Task: estimate the r2SCAN+rVV10 result for NaTl3U2Te6 (C2/m).
Answer: E_f -0.81 eV/atom

Task: estimate the r2SCAN meta-GGA result for Sc5PtAu4 (P4/mmm).
Answer: E_f -0.96 eV/atom

Task: estimate the r2SCAN+rVV10 result for HgInAlS4 (I-4).
Answer: E_f -0.79 eV/atom

Q: What does DFT (PBEsol) give for Mg5ZnO6 (Amm2)?
A: The E_f is -2.54 eV/atom.

Task: estimate the PET-OMat-S+D3(BJ) (machine-learned potential) result for AgGaP2Se6 (C2).
Answer: E_f -0.20 eV/atom

Task: estimate the r2SCAN meta-GGA result for ordered In0.6Ga0.4Sb0.2As0.8 (Cm).
Answer: E_f -0.35 eV/atom

Q: What does r2SCAN+U give for Mg2MnTa2O8 (C2/c)?
A: The E_f is -3.03 eV/atom.

Task: estimate the HSE06+D3 result for chalcopyrite CuAlTe2.
Answer: E_f -0.41 eV/atom

Q: What does r2SCAN meta-GGA give for SrHfSnS5 (C2/m)?
A: The E_f is -1.48 eV/atom.

Task: estimate the DFT (PBEsol) result for Ga3BN2As2 (Pm).
Answer: E_f -0.17 eV/atom

Q: What does r2SCAN meta-GGA give for Mg3Pd12Sn (P4/mmm)?
A: The E_f is -0.47 eV/atom.

Q: What does HSE06 hybrid DFT give for Sc3C2 (P-3m1) (remark: doubtful: it includes the strain energy of another functional's geometry)?
A: The E_f is -0.61 eV/atom.